First-principles data

- CaTe (P63/mmc): LDA calculated minimum direct band gap 1.637 eV
- Cd2HgSeTe2 (Cmc21), (010) surface, 7.8 Å film: HSE12 calculated minimum direct band gap 2.154 eV
- C$_{12}$H$_6$S$_6$ (C2/c, monoclinic): B3LYP calculated minimum direct band gap 2.118 eV
- K$_2$NbBiO$_6$ (Fm$\bar{3}$m, cubic): LDA calculated minimum direct band gap 0.590 eV